DFT results

Ta2LiKO6 [R3] by r²SCAN => unit cell volume (hexagonal axes) 371.1 Å³, number of atoms in the cell 30
Sn2NbTiAs2 [P4mm] by HSE06 => unit cell volume (Z = 1) 117.4 Å³
CuLaSrO4 [I4mm] by LDA => unit cell volume 174.4 Å³, number of formula units Z 2
yttrium hydride oxide [Pnma] by r²SCAN => unit cell volume (12 atoms) 150.0 Å³